crystal	symmetry	case	method	enthalpy of solution of Y [eV]	Y solution enthalpy at saturation [eV]	relaxation volume of the Y solute [Å³]
Hf<sub>3</sub>N	R-3c, no. 167	Y at infinite dilution	DFT-r2SCAN	0.88	0.88	6.1